Calculated properties

| Crystal | Symmetry | Case | Method | Remark | Result |
|---|---|---|---|---|---|
| HfNbCSn | P-3m1, No. 164 | neutral C vacancy (VC) (next to 6 Hf), 32-atom cell | HISS | - | mean density of states in a window of roughly ±0.4 eV centred on E_F 0.346 states/eV per atom |
| VLi2F6 | P42/mnm, No. 136 | - | r²SCAN+U shifted to the HSE06 gap | - | lowest photon energy with direct absorption coefficient α_dir ≥ 1 μm⁻¹ 3.62 eV; calculated absorption onset relative to the band gap 0.17 eV; lowest photon energy with direct absorption coefficient α_dir ≥ 10 μm⁻¹ 6.18 eV; absorption coefficient at 589 nm from direct transitions 0.00 per μm; ideal solar cell efficiency for a 0.5 μm thick absorber with direct absorption only 0.4 % |
| monoclinic AgO | - | - | r²SCAN + SOC | The undoped crystal's own electrons and holes change the coefficient by 10 μV/K or more up to 10¹⁹ per cm³ at 300 K, up to 10²⁰ at 600 K and up to 10²¹ at 900 K, and the second set's often at heavier doping and lower temperature too. Those values, of which some even have their sign reversed, hang on the gap, and on giving electrons and holes the same relaxation time. r2SCAN usually makes a gap too narrow. HSE06 gives these bands a gap of 0.84 eV | undoped σ/τ along the least conducting axis at 300 K 0.18 ×10¹⁸ per Ω m s; undoped σ/τ along the least conducting axis at 600 K 2.3 ×10¹⁸ per Ω m s; undoped σ/τ along the least conducting axis at 900 K 6.5 ×10¹⁸ per Ω m s |
| Ti2Co3Al | P4/mmm | - | MS-PBEl | - | mean density of states in a window of roughly ±0.2 eV centred on E_F 0.379 states/eV per atom; spin polarization ratio near the Fermi energy 76.71 %; largest on-site spin moment 1.256 μ_B |
| PtNiCu3 | Imm2 | (110) surface, 4.2 Å film | DFT-r2SCAN | - | γ_surf 1.67 J m-2 |
| CaYAl6 | Pmm2 | - | DFT-r2SCAN | - | bulk elastic modulus 65 GPa |
| CrCu2Se4 | I-42m, No. 121 | - | r²SCAN+rVV10 | - | constant-volume specific heat capacity at 298 K 0.326 J/g·K |
| BiZnTi6 | Pm-3, No. 200 | neutral antisite Bi on the Zn sublattice (BiZn), 32-atom cell | r²SCAN+SOC | - | mean density of states in a window of roughly ±0.4 eV centred on E_F 1.333 states/eV per atom |
| WSTe/MoS2 vdW heterojunction | - | - | HSE06 with r²SCAN's spin-orbit shift | - | calculated energy gap of MoS2 2.074 eV; calculated energy gap of WSTe 1.649 eV |
| Sr2YFe3O9 | P-3m1 | - | vdW-DF-cx | - | mean density of states in a window of roughly ±0.4 eV centred on E_F 0.334 states/eV per atom; spin polarization ratio near the Fermi energy -50.59 %; largest on-site spin moment 2.797 μ_B |
| IrNi5 | P-62m, No. 189 | - | DFT-r2SCAN | - | square root of the c-axis mean-square displacement (MSD) of Ni at 298 K 0.069 Å; square root of the mean-square displacement (MSD) of Ni along an axis normal to c at 298 K 0.069 Å; square root of the c-axis mean-square displacement (MSD) of Ir at 298 K 0.062 Å; square root of the mean-square displacement (MSD) of Ir along an axis normal to c at 298 K 0.056 Å |
| BiMg2CaN | P4/mmm, No. 123 | - | DFT-r2SCAN | - | G 57.4 GPa; Young's modulus of elasticity 136 GPa; Poisson's ratio σ 0.18; ρ 5.41 g/cm³; modulus of hydrostatic compression 71.4 GPa; universal elastic anisotropy (A_U) 0.49 |
| Cu3AsS4 | P-43m, No. 215 | isolated Si solute atom | DFT-r2SCAN | it replaces As | heat of solution ΔH_sol at the solubility limit -0.21 eV; relaxation volume ΔV_rel -7.1 Å³ per solute atom |
| HfBa3F10 | Cmcm, No. 63 | Hf-site Nb (NbHf) | r²SCAN with HSE06 band edges | - | ZPL energy for hole capture by the 0 charge state 4.91 eV; relaxation energy for hole capture in charge state 0 1.29 eV; mean energy of the phonons coupled to hole capture by a centre of charge 0 55 meV; S (Huang–Rhys, lower bound) for h⁺ capture at q = 0 23.5; classical energy barrier for hole capture by multiphonon emission at charge 0 2.54 eV; free-to-bound emission peak (radiative hole capture, initial q = 0) 3.62 eV |
| AlGa2Ge3As3O18 | P312, No. 149 | - | r²SCAN+rVV10 | - | electron DOS mass 0.28 m0; DOS effective mass m_d* for holes 7.34 m0; closest approach in energy of the next band to the lowest conduction band in the vicinity of the CBM 1.36 eV; electron effective mass in the lightest direction 0.28 m0; electron effective mass in the heaviest direction 0.32 m0; energy separation between the CBM and the opposite-spin conduction band edge 0.00 eV |
| TlCuMnCl6 | C2 | - | r²SCAN+U+rVV10 | - | V/N 26.2 Å³ per atom |